| Compound | Space group | Functional | Average volume per atom [Å^3/atom] |
|---|---|---|---|
| MnSn | P4/nmm | r²SCAN | 20 |